Simulation summary

Crystal  Space group  Case  Theory  Remark  Energy of defect formation with the Fermi level at the gap centre [eV]
2H-MoS$_2$  #194  S$_\text{Mo}$, in the growth that favours it most  r2SCAN+rVV10 with HSE06 band edges  The perfect crystal gains by a distortion that a defect or a carrier set off in another calculation, so it is probably unstable at 0 K, and these numbers are for the undistorted form  3.44